First-principles data

## ScZr2In (P4/mmm, No. 123), partner: MgO(001), face: (1 1 1)
a learned potential, on a structure that it relaxed and DFT didn't results
work of adhesion to MgO(001) by a learned potential, on a structure that it relaxed and DFT didn't: 0.60 J/m²
wetting ratio with MgO(001) by a learned potential, on a structure that it relaxed and DFT didn't: 0.18
energy of the interface with MgO(001) by a learned potential, on a structure that it relaxed and DFT didn't: 2.25 J/m²